Calculated properties

Within r2SCAN+rVV10, tetragonal cesium calcium ytterbium phosphide Cs₂CaYbP₂ in P-4m2 is found to have a distance to the convex hull of 17 meV per atom, a crystal binding energy relative to isolated atoms of 3.18 eV/atom, a D(E_F) of 0.34 per eV per atom, an unrenormalised electronic heat capacity coefficient of 4.74 mJ/(mol K²), a ρ_calc of 4.45 g/cc and a DFT+SOC formation energy of -0.993 eV/atom.
Within self-consistent phonons (a learned potential corrected by r2SCAN, on DFT's structure as the potential relaxed it when warm), Zr7RhInAl in P4/mmm (temperature: 300) is found to have a vibrational entropy at 300 K from SCPH with an r2SCAN-corrected machine-learning potential of 361 J/(mol K) and a SCPH anharmonicity σ at T = 300 K excluding zero-point fluctuations (interatomic potential corrected to the r2SCAN level) of 0.17.
Within r2SCAN, hexagonal Sc₃Zr₃FeBi₂ intermetallic in P-62m is found to have a distance to the convex hull of 53 meV per atom, a crystal binding energy relative to isolated atoms of 4.67 eV/atom, a D(E_F) of 0.52 per eV per atom, an unrenormalised electronic heat capacity coefficient of 11.07 mJ/(mol K²), a ρ_calc of 7.04 g/cc and a DFT+SOC formation energy of -0.383 eV/atom.
A15 Nb₃Rh was studied in PET-OMAD-S (machine-learned potential), where its α_V/3 (300 K) equals 7.416 ppm/K, its Grüneisen γ(300 K) equals 1.703, its isobaric heat capacity C_p at T = 300 K equals 97.04 J/(mol K) and its entropy at 298.15 K equals 145.52 J/(mol K).
Pt₅Al₃(s) was studied in r2SCAN, where its volume change on formation from the elements equals -6.42 %, its heat of formation (ΔH_form) equals -740.8 kJ/mol, its energy above the convex hull of competing phases equals -2.48 kJ/mol, its Young's modulus (Y) equals 196 GPa, its B equals 220 GPa and its polycrystalline shear modulus equals 72 GPa.
Within PBEsol+DMFT, monoclinic Sc₂Fe₂CoAl intermetallic in C2/m is found to have a Sommerfeld coefficient γ of 75.30 mJ/(mol K²).
Within r2SCAN, alpha-calcium pentafluoroaluminate (CaAlF5) in C2/c is found to have a heat capacity at constant volume (50 K) of 21.7 J/(mol K), a heat capacity at constant volume (100 K) of 60.2 J/(mol K), a heat capacity at constant volume (200 K) of 113.4 J/(mol K), a heat capacity at constant volume (298 K) of 139.3 J/(mol K), a heat capacity at constant volume (600 K) of 163.8 J/(mol K) and a heat capacity at constant volume (1000 K) of 170.8 J/(mol K).
Within r2SCAN, harmonic, at constant volume, Sc3AlN2 in P63/mmc is found to have a harmonic vibrational heat capacity at 298 K calculated with r2SCAN of 120.6 J/(mol K).
monoclinic tantalum silicide Ta₇Si in C2/m was studied in PET-MAD, harmonic, at constant volume, on a structure that the potential relaxed and DFT didn't, where its harmonic phonon heat capacity at 298 K calculated with a machine-learned potential equals 188.8 J/(mol K).
tetragonal Hf₂NiPt₉ intermetallic in P4/mmm was studied in r2SCAN, where its distance to the convex hull equals 9 meV per atom, its crystal binding energy relative to isolated atoms equals 6.50 eV/atom, its D(E_F) equals 0.63 per eV per atom, its unrenormalised electronic heat capacity coefficient equals 17.9 mJ/(mol K²), its ρ_calc equals 19.31 g/cc and its DFT+SOC formation energy equals -0.772 eV/atom.
Within PBEsol+DMFT, Ti5AlC2 in P-6m2 is found to have a Sommerfeld coefficient γ of 10.088 mJ/(mol K²).
orthorhombic calcium bismuth neptunium oxide CaBi₂NpO₈ in Cmmm was studied in r2SCAN, where its distance to the convex hull equals 70 meV per atom, its crystal binding energy relative to isolated atoms equals 4.92 eV/atom, its D(E_F) equals 0.15 per eV per atom, its unrenormalised electronic heat capacity coefficient equals 4.3 mJ/(mol K²), its ρ_calc equals 7.56 g/cc and its DFT+SOC formation energy equals -2.046 eV/atom.
tetragonal HfNbMn intermetallic in I4mm was studied in r2SCAN, where its distance to the convex hull equals 140 meV per atom, its crystal binding energy relative to isolated atoms equals 5.30 eV/atom, its D(E_F) equals 0.85 per eV per atom, its unrenormalised electronic heat capacity coefficient equals 6.03 mJ/(mol K²), its ρ_calc equals 10.94 g/cc and its DFT+SOC formation energy equals 0.036 eV/atom.
Within r2SCAN, orthorhombic calcium nickel phosphide Ca₂NiP in Amm2 is found to have a distance to the convex hull of 125 meV per atom, a crystal binding energy relative to isolated atoms of 3.81 eV/atom, a D(E_F) of 0.62 per eV per atom, an unrenormalised electronic heat capacity coefficient of 5.80 mJ/(mol K²) and a ρ_calc of 3.25 g/cc.
orthorhombic iridium germanide IrGe in Pnma (element: Ge) was studied in PBEsol, harmonic, at constant volume, where its vibrational heat capacity at 298 K from PBEsol harmonic phonon calculations equals 47.2 J/(mol K).
Within r2SCAN, quasi-harmonic to first order, at constant pressure, with the electrons' part, if any, tetragonal tantalum molybdenum carbide Ta₄MoC₄ in I4/m is found to have a C_p(300 K) from r2SCAN of 170.1 J/(mol K).